Computed values

According to vdW-DF3-opt2, calcite-type GaBO3 has a cell volume (hexagonal axes) of 261.6 Å³, a number of atoms in the cell of 30 and a volume per atom of 8.720 Å³. At the r2SCAN+rVV10 level, RbNaAg2Br4 (I222) shows a cell volume of 484.3 Å³ and a number of atoms in the cell of 16.